According to r2SCAN+D3(BJ), Te substituting for Se in ZrSn2S4Se2 [C2/m] (1 in 12) has a computed maximum bandgap in the neighbourhood of the Fermi energy of 0.559 eV and a computed ε(lowest unoccupied) − ε(highest occupied) of 0.559 eV.

According to r2SCAN, Pt2HfAl [P6_3/mmc] has a bulk modulus B of 200 GPa.

At the r2SCAN level, La2Pd4InSb3 [P-4m2] shows a N(E_F) of 0.38 per eV per atom.

According to r2SCAN, Rb2U3TcO12 [R-3m] has an electron effective mass for density of states calculations of 7.3 m0, a conduction-band effective DOS at room temperature of 5e+20 cm⁻³, an energy difference from the first conduction band to the next with the same spin of 0.03 eV, a separation between the spin-up and spin-down conduction band minima of 0.04 eV, an effective mass of a hole (m*_h) of 2.1 m0 and a m_h* (DOS) of 2.5 m0.

At the r2SCAN+rVV10 level, YTeBr [Pmmn] shows a hole mass along the a-axis of 0.25 m0, an effective mass of holes in the b direction of 0.58 m0 and a hole effective mass along the c axis of 16 m0.

At the HSE06 level, RbPoO2(OH) [P-1] shows a computed VBM–CBM gap of 4.44 eV.

At the r2SCAN level, Y12Ru3In2 [I4/mmm] shows a calculated density of 5.68 g/cc.

According to r2SCAN, AuAsO4 [C2/c] (T/K = 600) has a median speed of the phonons responsible for heat conduction along the easiest heat-flow direction of 2.0 km s⁻¹ and a median phonon scattering time for heat-carrying modes in the direction of best heat conduction of 11 ps.

At the r2SCAN+rVV10 level, BaAl4Te7 [Pc] shows an enthalpy of formation of -0.81 eV/atom.

At the r2SCAN+rVV10 level, C6H22N4OS3Sn [P-1] shows a shear modulus G of 7.8 GPa, an elastic modulus (E) of 20.5 GPa, a Poisson's ratio of 0.32, a calculated density of 1.80 g/cc, a hydrostatic bulk modulus of 18.7 GPa and a universal anisotropic index of 0.47.

According to PBEsol+DMFT, MnVSn2Se8 [P-1] (remark: not the ground state) has a largest long-lived d-shell local moment in the paramagnetic state of 3.269 μB and a largest instantaneous d-shell magnetic moment of 3.487 μB.

At the r2SCAN+rVV10 level, Na2AlH5 [C2/c] (spin-unpolarized) shows a V/N of 12.2 A^3/atom.

According to HSE06, Cd4Pt2InAl [P-6m2] has an enthalpy of formation of -0.46 eV/atom.

At the PBEsol level, ZrSc2Pt3Pd3In3 [Imm2] (ε_biax = -2% in the (100) plane) shows a V/N of 16.9 A^3/atom.

According to HSE06, Na3CoMn3S8 [R-3m] has a computed VBM–CBM gap of 0.00 eV.

According to r2SCAN, Sc6MoO12 [R-3] (remark: doubtful) has an electron effective mass of 4.55 m0.

According to r2SCAN with HSE06 band edges, the point defect Cl(O) in Bi2P4O13 [C2/c] (Wyck. 8f, x/a = 0.11, y/b = 0.49, z/c = 0.39) (remark: further charges may be stable) has a charge-state transition level (1+/1-) referenced to the VBM of 3.74 eV and a charge-state transition level (1+/1-) under the CBM of 2.60 eV.

At the r2SCAN level, Cs4La3PuO8 [R-3m] shows a plutonium site moment of 4.40 μB.

According to r2SCAN+rVV10 with HSE06 band edges, the point defect H(i) in Ca2MgAs2 [Cmc2_1] (in the growth limit that most favours this defect) has a formation energy ΔE_f with the Fermi level at the center of the bandgap of 1.36 eV.

At the r2SCAN+rVV10 level, Fm-3m Li2Se(111) on I4/mmm Ba2ZrO4(001) shows an ideal work of separation of 0.816 J m-2, a closest atomic contact across the interface of 1.78 angstrom and an interfacial dipole of 0.865 eV.

According to r2SCAN, Zn2MnAl3S8 [R-3m] has a calculated density of 3.44 g/cc.

At the r2SCAN level, Nb2NiB3 [Fmmm] shows a real part of the dielectric constant at a wavelength of 633 nm of 7.7 and an ε_2 at 633 nm of 21.

At the r2SCAN+rVV10 level, NbCo2As3 [Pmn2_1] shows a computed VBM–CBM gap of 0.00 eV.

According to r2SCAN, TiCu3 [Pmmn] (uniaxial [010] strain of -3%, laterally clamped) has a lowest Γ-point phonon frequency excluding acoustic modes (imaginary reported as negative) of 117.3 1/cm.